Calculations on the (100) face of MoAl4 [I4/m, No. 87] (6.5 Å film) with PBEsol+DMFT yield a Sommerfeld coefficient of 8.285 mJ/(mol K²).

With r2SCAN+rVV10, we obtain for Ag2CdSnTe3S [Cm, No. 8] a Cv(50 K) of 100.8 J/(mol K), a Cv(100 K) of 153.6 J/(mol K), a Cv(200 K) of 184.8 J/(mol K), a Cv(298 K) of 192.8 J/(mol K), a Cv(600 K) of 197.6 J/(mol K) and a Cv(1000 K) of 199.2 J/(mol K).

Calculations on Ag6TiF12 [R-3, No. 148] with r2SCAN yield an E above hull of 7 meV per atom, a cohesive energy (E_coh) of 3.60 eV per atom, a total DOS at the Fermi energy of 0.44 per eV per atom, an unrenormalised electronic heat capacity coefficient of 19.6 mJ/(mol K²) and a crystallographic density Dx of 5.44 g/cm^3.

With PBEsol+DMFT, we obtain for A15 Nb3Te a Sommerfeld coefficient of 5.624 mJ/(mol K²).

Calculations on RbCdBr3 [Pnma, No. 62] with r2SCAN+rVV10 yield a S_vib(50 K) of 49.0 J/(mol K), a S_vib(100 K) of 112.5 J/(mol K), a S_vib(200 K) of 192.0 J/(mol K), a S_vib(298 K) of 240.5 J/(mol K), a S_vib(600 K) of 326.5 J/(mol K) and a S_vib(1000 K) of 390.0 J/(mol K).

Calculations on IrNi [P4/mmm, No. 123] with PBEsol yield a lowest q = 0 optical phonon frequency ν_opt (minus sign if imaginary) of 198.9 cm-1, a mean linear expansion coefficient α at room temperature of 8.107 ppm/K, a CTE perpendicular to c at room temperature of 6.251 ppm/K, an αc at room temperature of 11.82 ppm/K, a Grüneisen parameter at room temperature of 2.284 and a heat capacity Cp at room temperature of 49.34 J/(mol K).

Calculations on Ba2InSbO6 [Fm-3m, No. 225] with r2SCAN, harmonic yield a vibrational entropy S_vib at 298 K (r2SCAN) of 246 J/(mol K), a highest zone-centre mode frequency from r²SCAN, neglecting LO–TO splitting of 750 cm-1, a largest imaginary phonon frequency (r2SCAN, given as negative, 0 if none) of 0 cm-1, a lowest Γ-point optical phonon frequency (r2SCAN, negative if imaginary) of 59 cm-1, a ⟨ωph⟩ (r2SCAN) of 291 cm-1 and a ZPVE (r²SCAN) of 54.1 meV per atom.

With r2SCAN, we obtain for LaYMo2C3 [Cm, No. 8] an E above hull of 47 meV per atom, a cohesive energy (E_coh) of 6.34 eV per atom, a total DOS at the Fermi energy of 0.49 per eV per atom, an unrenormalised electronic heat capacity coefficient of 8.12 mJ/(mol K²) and a crystallographic density Dx of 6.80 g/cm^3.